DFT results

Within r²SCAN, Cr3ZnB (Cmcm) is found to have a total magnetic moment of 1.6 μB/formula unit.
lanthanum titanium trioxide (LaTiO3) (#156) was studied in HSEsol (remark: another spin order may be lower), where its total magnetic moment equals 1.0 μB/formula unit.
lanthanum vanadite (LaVO3) (#167) was studied in GGA-PBEsol, where its total magnetic moment equals 0.00 μB/formula unit.
Li2NO2V (#44) was studied in r2SCAN+rVV10, where its total magnetic moment equals 0.00 μB/formula unit.
Within GGA-PBE, Ga6HfMn2Ta2 (#59) (remark: another spin order may be lower) is found to have a total magnetic moment of 4.19 μB/formula unit.
Cr2MoTe6 (#12) was studied in r2SCAN+rVV10 (remark: doubtful; another spin order may be lower), where its total magnetic moment equals 3.89 μB/formula unit.
GaInN4Zn3 (#186) was studied in r²SCAN, where its total magnetic moment equals 0.00 μB/formula unit.
Within r2SCANh, CdO5Sr4 (#87) is found to have a total magnetic moment of 0.00 μB/formula unit.
B6Ti4Zn (#65) was studied in r²SCAN, where its total magnetic moment equals 0.00 μB/formula unit.
As2MgNi4 (#136) was studied in r²SCAN, where its total magnetic moment equals 0.00 μB/formula unit.
F6FePd (#148) was studied in LDA, where its total magnetic moment equals 4.0 μB/formula unit.
Na4O5U (#87) was studied in r2SCAN+rVV10, where its total magnetic moment equals 0.00 μB/formula unit.